niobium tin sulfide Nb2Sn3S10 (No. 12), 2D sheet, 2-layer slab | PET-MAD-S 1.6+D3(BJ) (machine-learned potential) | cleaving energy 0.36 J m⁻²
La4MnOSe6 (P63mc) | DFT-r2SCAN | elastic constant C11 109 GPa | elastic constant C12 52.0 GPa | elastic constant C13 42.4 GPa | elastic constant C33 116 GPa | elastic constant C44 26.3 GPa
Rh-Al compound Rh5Al6 (No. 71), (011) face, Al-terminated, with Rh and Al beneath | DFT-r2SCAN | outward relaxation of surface Al atoms relative to the slab center -0.13 Å
Ba2Pt3RhO12 (R-3m) | DFT-r2SCAN | per-atom electron population of the occupied O(2p) states 4.9 | DOS-weighted average of E − EF over occupied O 2p states -3.32 eV
Sr3Co2O5Cl2 (Imm2) | r2SCAN+U | elastic constant C11 163 GPa | elastic constant C12 42.4 GPa | elastic constant C13 82.3 GPa | elastic constant C22 69.0 GPa | elastic constant C23 44.2 GPa | elastic constant C33 149 GPa
YInTeS (No. 160) | r2SCAN+rVV10 | in-plane (ab) hole effective mass 0.47 mₑ | effective mass of holes in the c direction 0.17 mₑ
Y-Ni-Al compound Y4Ni4Al (No. 12) | DFT-r2SCAN | real permittivity ε′ at 633 nm -3.6 | absorptive part ε2 of the complex permittivity for 633 nm light 19
Sc-Pt-Ni compound Sc5PtNi4 (No. 123) | MACE-MPA-0 (machine-learned potential) (remark: without LO-TO splitting) | highest optical phonon frequency at Γ 232 1/cm
Rb3K2US6 (C2/m) | r2SCAN+rVV10 | shortest U–S distance 2.56 Å | shortest K–S distance 3.16 Å | shortest Rb–S distance 3.22 Å
lithium tantalum niobium oxide Li4TaNb3O12 (No. 146) | DFT-r2SCAN | vibrational contribution to the free energy at 50 K 70 meV per atom | vibrational contribution to the free energy at 100 K 69 meV per atom | vibrational contribution to the free energy at 200 K 61 meV per atom | vibrational contribution to the free energy at 298 K 47 meV per atom | vibrational contribution to the free energy at 600 K -33 meV per atom | vibrational contribution to the free energy at 1000 K -194 meV per atom
La-Ga-Al compound LaGaAl (No. 187) | DFT-r2SCAN | elastic constant C11 159 GPa | elastic constant C12 38.5 GPa | elastic constant C13 33.9 GPa | elastic constant C33 103 GPa | elastic constant C44 55.1 GPa
erbium iron germanide ErFe6Ge6 (No. 191) | DFT-r2SCAN | largest sphere-integrated spin magnetic moment (4f moments omitted) 2.55 μ_B | total energy of the lowest non-AM ordering minus that of the lowest AM ordering -286 meV per magnetic atom